Simulation summary

## Cu3O3Y in Pccn
r2SCAN meta-GGA results
volume of the conventional unit cell: 379.4 Å³
number of formula units Z: 4
volume per atom: 13.55 Å³

## C2SiTa in R3m
DFT (PBEsol) results
cell volume (hexagonal axes): 146.0 Å³
number of formula units Z: 3
volume per atom: 12.17 Å³

## Mo2O5Sn in P-1
r2SCAN+rVV10 results
unit cell volume: 225.1 Å³
number of atoms in the cell: 16

## AlNaTe2 in Fdd2
r2SCAN+rVV10 results
conventional cell volume: 1008 Å³
number of formula units Z: 8
volume per atom: 31.50 Å³

## C38H20N4O2 in P-1
r2SCAN+rVV10 results
volume of the unit cell: 622.1 Å³
number of atoms in the cell: 64

## FeNaS2 in I-42d
DFT (PBEsol) results
unit-cell volume: 351.6 Å³
number of formula units Z: 4

## cubic Laves phase HoPt2
rev-vdW-DF2 results
conventional cell volume (Z = 8): 442.6 Å³
volume per atom: 18.44 Å³

## ordered TaW0.5Mo0.5P2 in P-6m2
SevenNet-0 (machine-learned potential) results
unit cell volume: 121.2 Å³
number of atoms in the cell: 8
volume per atom: 15.15 Å³